[r²SCAN+rVV10] CaLaAuTe₃ in Cmcm, orthorhombic: absolute value of eQV_zz/h at the lanthanum nucleus = 10.2 MHz, highest-frequency La NQR line = 2.09 MHz
[r²SCAN+rVV10] Bi(0001) (R3̄m) with an Ag₃Sn(100) (Pmmn) overlayer: work of separation per unit area = 0.743 J/m2, minimum atom–atom distance between film and substrate = 2.88 angstrom, interfacial contact potential = 0.426 eV
[hybrid DFT (HSE06)] Co₂P₃O₁₀ in P2₁/m, monoclinic: computed minimum direct energy gap = 0.80 eV
[DFT (r2SCAN)] Sm₇VO₄Se₈ in Pbam, orthorhombic (remark: 4f levels left out): energy above the convex hull = 0.0 meV per atom, density ρ = 6.77 g cm⁻³, μ_net without 4f moments = 2 μB per formula unit